First-principles data

## Cu2GeTe3 (#44), dilute As impurity
r2SCAN+rVV10 results
remark: it replaces Te; with a chemical potential of -0.14 eV for the replaced atom
enthalpy of solution from the pure element: -0.10 eV

## SrNb4O11 (P6322)
r²SCAN results
energy above the convex hull: 0.0 meV per atom
cohesive energy of the solid: 6.70 eV per atom
D_calc: 5.00 g/cc